Computed values

[r2SCAN meta-GGA] ZrCuSiAs-type LaZnAsO: average electron effective mass = 0.26 m_e
[DFT-LDA] zincblende ZnSe: average electron effective mass = 0.09 m_e [lab value: electron mass = 0.16 m_e (zone-centre band edge, estimated for 0 K)]
[revTPSS] InAl2P2As [I-4m2] (remark: doubtful): average electron effective mass = 0.32 m_e
[GGA-PBEsol] YInScAlN₄ [Cm]: average electron effective mass = 0.26 m_e
[r2SCAN meta-GGA] orthorhombic perovskite CaZrO₃: average electron effective mass = 1.00 m_e
[GGA-PBEsol] YScIn₂N₄ [Pm], (001) in-plane biaxial strain of -1.5%: average electron effective mass = 0.27 m_e
[WC] Cd₂SSe [P4̄m2]: average electron effective mass = 0.07 m_e
[GGA-PBE] Cs₃K₉In₂As₆ [Pm] (remark: doubtful: the gap is so narrow that the bands may be inverted): average electron effective mass = 0.12 m_e
[GGA-PBE] InBPSb [R3m], (0001) in-plane biaxial strain of +1.5%: average electron effective mass = 0.20 m_e
[r²SCAN+rVV10] YP₁₂I₃ [P1̄]: average electron effective mass = 0.31 m_e
[GGA-PBE] ScAl₂N₃ [P3m1], uniaxial [0001] strain of +1%: average electron effective mass = 1.16 m_e
[r²SCAN+rVV10] KCaI₃ [Cmcm]: average electron effective mass = 0.68 m_e